Simulation summary

Ba5Ga2In3Sn (P-6m2, hexagonal) / r2SCAN / energy above hull 35 meV/atom / cohesive energy 3.01 eV/atom / states at Fermi level 0.28 per eV per atom / unenhanced Sommerfeld coefficient 7.4 mJ/(mol K²) / density 5.67 g/cm³ / formation energy with spin-orbit coupling -0.619 eV/atom
La4Ru (I4_1/amd, tetragonal) / r2SCAN / energy above hull 0.0 meV/atom / cohesive energy 4.65 eV/atom / states at Fermi level 1.03 per eV per atom / unenhanced Sommerfeld coefficient 12.15 mJ/(mol K²) / density 6.30 g/cm³
Au3Ba2Zn6 (P-62m, hexagonal) / r2SCAN / energy above hull 85 meV/atom / cohesive energy 2.49 eV/atom / states at Fermi level 0.47 per eV per atom / unenhanced Sommerfeld coefficient 12.2 mJ/(mol K²) / density 8.57 g/cm³ / formation energy with spin-orbit coupling -0.387 eV/atom
MgPd2Sn2 (Pmmn, orthorhombic) / r2SCAN / energy above hull 0.0 meV/atom / cohesive energy 3.84 eV/atom / states at Fermi level 0.29 per eV per atom / unenhanced Sommerfeld coefficient 3.40 mJ/(mol K²) / density 8.01 g/cm³ / formation energy with spin-orbit coupling -0.549 eV/atom
In3PdY2 (Pmm2, orthorhombic) / r2SCAN / energy above hull 80 meV/atom / cohesive energy 3.95 eV/atom / states at Fermi level 0.52 per eV per atom / unenhanced Sommerfeld coefficient 7.32 mJ/(mol K²) / density 7.27 g/cm³
CdLu2Rh3 (P-3m1, trigonal) / r2SCAN / energy above hull 0.0 meV/atom / cohesive energy 5.16 eV/atom / states at Fermi level 0.19 per eV per atom / unenhanced Sommerfeld coefficient 2.76 mJ/(mol K²) / density 12.15 g/cm³
Ba2SnRuO6 (Fm-3m) / r2SCAN / energy above hull 61 meV/atom / cohesive energy 5.26 eV/atom / states at Fermi level 0.07 per eV per atom / unenhanced Sommerfeld coefficient 1.6 mJ/(mol K²) / density 7.21 g/cm³ / formation energy with spin-orbit coupling -2.192 eV/atom
Ba2Bi3MgPd4 (P-4m2, tetragonal) / r2SCAN+rVV10 / energy above hull 54 meV/atom / cohesive energy 3.87 eV/atom / states at Fermi level 0.48 per eV per atom / unenhanced Sommerfeld coefficient 11.4 mJ/(mol K²) / density 8.90 g/cm³ / formation energy with spin-orbit coupling -0.664 eV/atom
CsCl-type NdTl / r2SCAN (remark: 4f levels left out) / energy above hull 0.0 meV/atom / states at Fermi level 0.61 per eV per atom / unenhanced Sommerfeld coefficient 2.86 mJ/(mol K²) / density 9.86 g/cm³ / formation energy with spin-orbit coupling -0.550 eV/atom
IrMoTaV (F-43m, cubic) / r2SCAN / energy above hull 72 meV/atom / cohesive energy 6.74 eV/atom / states at Fermi level 0.81 per eV per atom / unenhanced Sommerfeld coefficient 7.68 mJ/(mol K²) / density 14.21 g/cm³ / formation energy with spin-orbit coupling -0.404 eV/atom
C2Hf4InTe (P-6m2, hexagonal) / r2SCAN / energy above hull 50 meV/atom / cohesive energy 6.52 eV/atom / states at Fermi level 0.15 per eV per atom / unenhanced Sommerfeld coefficient 2.88 mJ/(mol K²) / density 11.57 g/cm³ / formation energy with spin-orbit coupling -0.853 eV/atom
Au9CuMg2 (P4/mmm, tetragonal) / r2SCAN / energy above hull 19 meV/atom / cohesive energy 3.45 eV/atom / states at Fermi level 0.29 per eV per atom / unenhanced Sommerfeld coefficient 8.3 mJ/(mol K²) / density 15.45 g/cm³ / formation energy with spin-orbit coupling -0.278 eV/atom